{"compound": "Ba2O6SbSc", "space_group": "Fm-3m", "system": "under biaxial strain of +1.5% in the (001) plane", "method": "N12", "lowest optical phonon at the zone centre (negative if imaginary) [cm⁻¹]": 95.43, "mean electronic relative permittivity": 4.407, "long-wavelength refractive index (mean over directions)": 2.099, "birefringence (extraordinary less ordinary index)": 0.006}